When tetragonal Ca2Pd4GeSb3 [#115] is calculated with r²SCAN, the states at the Fermi level per eV per atom of its element (Ca 3d) is 0.33, the states at the Fermi level per eV per atom of its element (Pd 4d) is 0.35, the states at the Fermi level per eV per atom of its element (Ge 4s) is 0.15, the states at the Fermi level per eV per atom of its element (Ge 4p) is 0.40, the states at the Fermi level per eV per atom of its element (Sb 5s) is 0.057 and the states at the Fermi level per eV per atom of its element (Sb 5p) is 0.61. We ran r2SCAN+rVV10 on tetragonal In11Se16 [#115] and found that its states at the Fermi level per eV per atom of its element (In 5s) is 0.13, its states at the Fermi level per eV per atom of its element (In 5p) is 0.060 and its states at the Fermi level per eV per atom of its element (Se 4p) is 0.080. We ran r2SCAN+U+rVV10 on RbAg2MnBr6 [P1] and found that its states at the Fermi level per eV per atom of its element (Ag 4d) is 0.44, its states at the Fermi level per eV per atom of its element (Mn 3d) is 0.047 and its states at the Fermi level per eV per atom of its element (Br 4p) is 0.34. When CoInGa2 [Cmcm] is calculated with r²SCAN, the states at the Fermi level per eV per atom of its element (Co 3d) is 0.68, the states at the Fermi level per eV per atom of its element (In 5s) is 0.056, the states at the Fermi level per eV per atom of its element (In 5p) is 0.13, the states at the Fermi level per eV per atom of its element (Ga 4s) is 0.030 and the states at the Fermi level per eV per atom of its element (Ga 4p) is 0.24. When tetragonal La2AuGa7 [#115] is calculated with r²SCAN, the states at the Fermi level per eV per atom of its element (La 5d) is 0.24, the states at the Fermi level per eV per atom of its element (La 4f) is 0.085, the states at the Fermi level per eV per atom of its element (Au 5d) is 0.030, the states at the Fermi level per eV per atom of its element (Ga 4s) is 0.020 and the states at the Fermi level per eV per atom of its element (Ga 4p) is 0.11. When rhombohedral Zr2Ir3Sn2 [#160] is calculated with r²SCAN, the states at the Fermi level per eV per atom of its element (Zr 4d) is 0.42, the states at the Fermi level per eV per atom of its element (Ir 5d) is 0.58, the states at the Fermi level per eV per atom of its element (Sn 5s) is 0.034 and the states at the Fermi level per eV per atom of its element (Sn 5p) is 0.29. When tetragonal FeCoRh [#107] is calculated with r²SCAN, the states at the Fermi level per eV per atom of its element (Fe 3d) is 0.26, the states at the Fermi level per eV per atom of its element (Co 3d) is 0.58 and the states at the Fermi level per eV per atom of its element (Rh 4d) is 0.51. When tetragonal ScTi2Ta [#123] is calculated with r²SCAN, the states at the Fermi level per eV per atom of its element (Sc 3d) is 0.82, the states at the Fermi level per eV per atom of its element (Ti 3d) is 1.12 and the states at the Fermi level per eV per atom of its element (Ta 5d) is 0.47. We ran r²SCAN on tetragonal Ir4Zn2InSn [#123] and found that its states at the Fermi level per eV per atom of its element (Ir 5d) is 0.23, its states at the Fermi level per eV per atom of its element (Zn 3d) is 0.007, its states at the Fermi level per eV per atom of its element (In 5s) is 0.013, its states at the Fermi level per eV per atom of its element (In 5p) is 0.073, its states at the Fermi level per eV per atom of its element (Sn 5s) is 0.011 and its states at the Fermi level per eV per atom of its element (Sn 5p) is 0.084. When Sc6Rh5Si [Cmmm] is calculated with r²SCAN, the states at the Fermi level per eV per atom of its element (Sc 3d) is 0.24, the states at the Fermi level per eV per atom of its element (Rh 4d) is 0.34 and the states at the Fermi level per eV per atom of its element (Si 3p) is 0.36. When tetragonal Ba2SrPt4Sn3 [#115] is calculated with r²SCAN, the states at the Fermi level per eV per atom of its element (Ba 5d) is 0.55, the states at the Fermi level per eV per atom of its element (Sr 4d) is 0.33, the states at the Fermi level per eV per atom of its element (Pt 5d) is 0.29, the states at the Fermi level per eV per atom of its element (Sn 5s) is 0.047 and the states at the Fermi level per eV per atom of its element (Sn 5p) is 0.63. We ran r2SCAN+rVV10 on monoclinic La6Sb2As3Te [#12] and found that its states at the Fermi level per eV per atom of its element (La 5d) is 0.34, its states at the Fermi level per eV per atom of its element (La 4f) is 0.041, its states at the Fermi level per eV per atom of its element (Sb 5s) is 0.001, its states at the Fermi level per eV per atom of its element (Sb 5p) is 0.071, its states at the Fermi level per eV per atom of its element (As 4s) is 0.001 and its states at the Fermi level per eV per atom of its element (As 4p) is 0.049. When orthorhombic Bi2CuS4 [#62] is calculated with r2SCAN+rVV10, the states at the Fermi level per eV per atom of its element (Bi 6s) is 0.16, the states at the Fermi level per eV per atom of its element (Bi 6p) is 0.067, the states at the Fermi level per eV per atom of its element (Cu 3d) is 0.86 and the states at the Fermi level per eV per atom of its element (S 3p) is 0.72. When orthorhombic LaY4Bi5 [#71] is calculated with r2SCAN+rVV10, the states at the Fermi level per eV per atom of its element (La 5d) is 0.15, the states at the Fermi level per eV per atom of its element (La 4f) is 0.032, the states at the Fermi level per eV per atom of its element (Y 4d) is 0.13, the states at the Fermi level per eV per atom of its element (Bi 6s) is 0.00 and the states at the Fermi level per eV per atom of its element (Bi 6p) is 0.079. We ran r²SCAN on monoclinic Pt5P2 [#15] and found that its states at the Fermi level per eV per atom of its element (Pt 5d) is 0.33 and its states at the Fermi level per eV per atom of its element (P 3p) is 0.28. When monoclinic Y2Mg3Cu2 [#12] is calculated with r²SCAN, the states at the Fermi level per eV per atom of its element (Y 4d) is 1.20 and the states at the Fermi level per eV per atom of its element (Cu 3d) is 0.079. We ran r²SCAN on tetragonal CrNi12Cu3 [#123] and found that its states at the Fermi level per eV per atom of its element (Cr 3d) is 1.19, its states at the Fermi level per eV per atom of its element (Ni 3d) is 0.87 and its states at the Fermi level per eV per atom of its element (Cu 3d) is 0.23. When monoclinic SeBr2Cl3F6 [#12] is calculated with r2SCAN+rVV10, the states at the Fermi level per eV per atom of its element (Se 4p) is 0.00, the states at the Fermi level per eV per atom of its element (Br 4p) is 0.29, the states at the Fermi level per eV per atom of its element (Cl 3p) is 0.21 and the states at the Fermi level per eV per atom of its element (F 2p) is 0.00. We ran r²SCAN on monoclinic Sc3OsC4 [#12] and found that its states at the Fermi level per eV per atom of its element (Sc 3d) is 0.19, its states at the Fermi level per eV per atom of its element (Os 5d) is 0.42 and its states at the Fermi level per eV per atom of its element (C 2p) is 0.15. When ZrNi5Sb [P4/mmm] is calculated with r²SCAN, the states at the Fermi level per eV per atom of its element (Zr 4d) is 0.24, the states at the Fermi level per eV per atom of its element (Ni 3d) is 0.43, the states at the Fermi level per eV per atom of its element (Sb 5s) is 0.090 and the states at the Fermi level per eV per atom of its element (Sb 5p) is 0.33. When orthorhombic TiFe6Ga [#65] is calculated with r²SCAN, the states at the Fermi level per eV per atom of its element (Ti 3d) is 0.28, the states at the Fermi level per eV per atom of its element (Fe 3d) is 0.35, the states at the Fermi level per eV per atom of its element (Ga 4s) is 0.038 and the states at the Fermi level per eV per atom of its element (Ga 4p) is 0.30. We ran r²SCAN on orthorhombic Ca6Pt2Ag [#71] and found that its states at the Fermi level per eV per atom of its element (Ca 3d) is 0.43, its states at the Fermi level per eV per atom of its element (Pt 5d) is 0.12 and its states at the Fermi level per eV per atom of its element (Ag 4d) is 0.039. We ran r²SCAN on orthorhombic Ba3Au2Al3 [#63] and found that its states at the Fermi level per eV per atom of its element (Ba 5d) is 0.67, its states at the Fermi level per eV per atom of its element (Au 5d) is 0.092 and its states at the Fermi level per eV per atom of its element (Al 3p) is 0.71. We ran r²SCAN on Ba3Sr3AgZn2 [P-62m] and found that its states at the Fermi level per eV per atom of its element (Ba 5d) is 0.88, its states at the Fermi level per eV per atom of its element (Sr 4d) is 0.85, its states at the Fermi level per eV per atom of its element (Ag 4d) is 0.020 and its states at the Fermi level per eV per atom of its element (Zn 3d) is 0.004. We ran r²SCAN on Sc7Pd2Se2 [Imm2] and found that its states at the Fermi level per eV per atom of its element (Sc 3d) is 1.08, its states at the Fermi level per eV per atom of its element (Pd 4d) is 0.12 and its states at the Fermi level per eV per atom of its element (Se 4p) is 0.035. When TbNiBC [P4/nmm] is calculated with r²SCAN, the states at the Fermi level per eV per atom of its element (Tb 5d) is 0.19, the states at the Fermi level per eV per atom of its element (Ni 3d) is 0.25, the states at the Fermi level per eV per atom of its element (B 2p) is 0.10 and the states at the Fermi level per eV per atom of its element (C 2p) is 0.078. We ran r²SCAN on tetragonal RuZn3 [#139] and found that its states at the Fermi level per eV per atom of its element (Ru 4d) is 0.55 and its states at the Fermi level per eV per atom of its element (Zn 3d) is 0.012. We ran r2SCAN+rVV10 on monoclinic NbI5Br [#8] and found that its states at the Fermi level per eV per atom of its element (Nb 4d) is 0.10, its states at the Fermi level per eV per atom of its element (I 5p) is 0.082 and its states at the Fermi level per eV per atom of its element (Br 4p) is 0.015. We ran r²SCAN on tetragonal Sc3VPt12 [#123] and found that its states at the Fermi level per eV per atom of its element (Sc 3d) is 0.14, its states at the Fermi level per eV per atom of its element (V 3d) is 1.06 and its states at the Fermi level per eV per atom of its element (Pt 5d) is 0.69. When monoclinic Ni6Ga5 [#12] is calculated with r²SCAN, the states at the Fermi level per eV per atom of its element (Ni 3d) is 0.55, the states at the Fermi level per eV per atom of its element (Ga 4s) is 0.037 and the states at the Fermi level per eV per atom of its element (Ga 4p) is 0.25. When GdMgPd [P-62m] is calculated with r²SCAN, the states at the Fermi level per eV per atom of its element (Gd 5d) is 1.02, the states at the Fermi level per eV per atom of its element (Gd 4f) is 0.042 and the states at the Fermi level per eV per atom of its element (Pd 4d) is 0.12. We ran r²SCAN on LaPdAs2 [Cmcm] and found that its states at the Fermi level per eV per atom of its element (La 5d) is 0.27, its states at the Fermi level per eV per atom of its element (La 4f) is 0.13, its states at the Fermi level per eV per atom of its element (Pd 4d) is 0.34, its states at the Fermi level per eV per atom of its element (As 4s) is 0.044 and its states at the Fermi level per eV per atom of its element (As 4p) is 0.35.